We ran r2SCAN+rVV10 on C11H17CoNO7S2 in C2/c and found that its site moments (N) is 0.04 μB and its site moments (Co) is 2.53 μB.
When α″-Fe8N is calculated with r²SCAN, the site moments (N) is -0.03 μB.
When Ti2MoCo in Fm-3m is calculated with r²SCAN, the site moments (Ti) is -0.10 μB, the site moments (Mo) is 0.09 μB and the site moments (Co) is 0.38 μB.
We ran r²SCAN on CaMn4P12 in Im-3 and found that its site moments (Ca) is -0.08 μB, its site moments (Mn) is 1.70 μB and its site moments (P) is -0.06 μB.
We ran r²SCAN on LiBi2PtO6 in P21/c and found that its site moments (Pt) is 0.11 μB.
When Co4Ir in I4/m is calculated with r²SCAN, the site moments (Co) is 2.04 μB and the site moments (Ir) is 0.88 μB.
We ran r2SCAN+rVV10 on Cl6NaNpRb2 in P21/c and found that its site moments (Np) is 3.68 μB.
We ran r²SCAN on HfRhScZr in P4mm and found that its site moments (Sc) is 0.21 μB, its site moments (Hf) is -0.03 μB, its site moments (Zr) is 0.22 μB and its site moments (Rh) is 0.03 μB.
When AlCr5 in Cmmm is calculated with r²SCAN, the site moments (Al) is -0.04 μB.
When HfAg2 in I4/mmm is calculated with r²SCAN, the site moments (Hf) is 0.19 μB.
When AuCuNi2 in I-4m2 is calculated with r²SCAN, the site moments (Au) is 0.05 μB.
We ran r²SCAN on ScRuZn in Imma and found that its site moments (Sc) is -0.03 μB and its site moments (Ru) is 0.46 μB.